Calculated properties

1. Na3CuNb2Sb2O12 (P-1), (001) surface, on: cation: DFT (r2SCAN) adsorption energy for CO bound to a cationic metal or metalloid centre -1.30 eV, adsorption energy for H2O bound to a cationic metal or metalloid centre -0.53 eV, CO adsorption energy minus H2O adsorption energy on a metal/metalloid cation -0.76 eV
2. tetragonal V3O4 (1 0 1) (No. 109), on: cation: r2SCAN+U adsorption energy for CO bound to a cationic metal or metalloid centre -1.22 eV